First-principles data

DFT-r2SCAN predicts that the sodium strontium bismuth oxide NaSr3BiO6 [R-3c] (calculated at 600 K) has a phonon thermal conductivity along the a axis of 1.9 W/m·K, a LTC along the b-axis of 1.9 W/m·K and a LTC along the c-axis of 2.1 W/m·K. DFT-PBEsol predicts that CsRbPdH4 [I-4m2] has a volume of 22.3 Å³/atom. r2SCAN+rVV10 predicts that CuGaSiSe4 [I-4] has a volumetric mass density of 4.97 g/cm³, an E_hull (compound itself excluded from the hull) of 0 meV/atom and a cohesive energy Ec of 3.79 eV per atom. As measured, CuGaSiSe4 (tetragonal) has a density of 4.71 g/cm³ (calculated from X-ray cell). r2SCAN+U predicts that the barium yttrium iron oxide BaYFe4O7 [C2] has a hole effective mass along the b axis of 5.3 m0 and an effective mass of holes at 2° to the ab-plane normal of 6.6 m0.